* ordered Hf0.5Zr0.5Se5 (Amm2): optB88-vdW unit cell volume (24 atoms) 649.7 Å³
* CO3Sr (P2_1/m): PBEsol unit cell volume 132.0 Å³, number of formula units Z 2
* Bi8O8STe3 (P4/mmm): PBEsol unit cell volume 386.2 Å³, number of formula units Z 1, volume per atom 19.31 Å³
* orthorhombic AgCNS: PBEsol unit cell volume (16 atoms) 313.2 Å³
* Cs (Im-3m): optB86b-vdW unit cell volume 210.0 Å³, number of atoms in the cell 2
* ScHfFe4 (F-43m): PBEsol unit cell volume 322.4 Å³, number of atoms in the cell 24
* CaZn2GaAl (C2): BEEF-vdW unit cell volume 198.1 Å³, number of formula units Z 2
* Al2AsIn4N4P (Cm): r2SCAN unit cell volume 412.8 Å³, number of formula units Z 2, volume per atom 17.20 Å³
* Ti2S2Te (I41md): PET-OMat-S (machine-learned potential) unit cell volume (20 atoms) 451.9 Å³
* CaInIr (Pnma): r2SCAN unit cell volume 261.6 Å³, number of atoms in the cell 12
* GaO (Immm): PBEsol unit cell volume (Z = 4) 107.6 Å³
* scheelite CaO4W: PET-OMAD-S (machine-learned potential) unit cell volume 307.3 Å³, number of formula units Z 4, volume per atom 12.81 Å³
* BNbNi2O6 (Pnma): r²SCAN+U unit cell volume 391.6 Å³, number of formula units Z 4
* Au5In (R32): r2SCAN unit cell volume (hexagonal axes, Z = 3) 325.1 Å³
* CSbZr2 (R-3m): LDA unit cell volume (hexagonal axes) 209.5 Å³, number of formula units Z 3, volume per atom 17.45 Å³
* K4CdAsP (R3m): PBEsol unit cell volume (hexagonal axes) 761.1 Å³, number of atoms in the cell 21
* Ir2NiPdSi4 (Pm): MACE-MPA-0 (machine-learned potential) unit cell volume 112.3 Å³, number of formula units Z 1, volume per atom 14.03 Å³
* BrH2O2Sc (P6_3/mmc): r²SCAN+rVV10 unit cell volume (Z = 2) 138.8 Å³, volume per atom 11.57 Å³
* Sc2RuFeO6 (R3): r2SCAN unit cell volume (hexagonal axes) 330.7 Å³, number of atoms in the cell 30
* SnO2 (P3221): RPBE unit cell volume (9 atoms) 178.6 Å³
* Al2LuO6Sc (P-3m1): SevenNet-l3i5 (machine-learned potential) unit cell volume (10 atoms) 110.0 Å³
* GaAl2As3 (P3m1): PBEsol+D3 unit cell volume 135.7 Å³, number of atoms in the cell 6
* rock-salt ScP (Fm-3m): PBEsol unit cell volume (8 atoms) 145.0 Å³
* LiNi4O5 (I4/m): r2SCAN unit cell volume (Z = 2) 174.4 Å³